According to r2SCAN, NiSb2 with Cu on 2 of 8 Ni sites and Ga on 3 of 16 Sb sites (remark: it fails the test of stability) has a (V_compound − V_elements)/V_elements of -11.0 %, a formation enthalpy ΔH_f of -0.108 eV/atom and an energy above competing phases of 0.092 eV/atom.